DFT results

Formula  Space group  Case  Functional  Result
C₃₂H₂₆Mn₂N₄O₁₀  P1̄  -  r2SCAN+rVV10  electric field gradient (EFG) Vzz at manganese nuclei 4.03 ×10²¹ V/m²; electric field gradient asymmetry η at the manganese nucleus 0.52; modulus of the manganese nuclear quadrupole coupling e²Qq/h 32.1 MHz; highest-frequency Mn NQR line 9.20 MHz
C14H12N4  P-1  -  r2SCAN+rVV10  carbon 2p occupation number per atom 2.8; centre of gravity of the occupied C 2p states with respect to the top of the valence band -5.51 eV; hydrogen 1s occupation number per atom 0.7; centre of gravity of the occupied H 1s states with respect to the top of the valence band -6.59 eV; nitrogen 2p occupation number per atom 3.7; centre of gravity of the occupied N 2p states with respect to the top of the valence band -4.49 eV
Ge₃Na₂P₃  C2/m  -  DFT-r2SCAN  closest Ge–P contact distance 2.32 Å; closest Na–P contact distance 2.97 Å
Cd2MnHgTe4  Pmm2  Fe substituting for Mn, 1 in 4  DFT-r2SCAN  total spin magnetic moment of the cell 1 μ_B; largest on-site spin moment 4.497 μ_B